First-principles data

| formula | symmetry | case | theory | computed smallest direct gap [eV] |
|---|---|---|---|---|
| rhombohedral magnesium mercury zinc sulfide Mg2Hg2ZnS5 | R3m, #160 | in the Cd2Hg2ZnS5 lattice | PBEsol | 0.451 |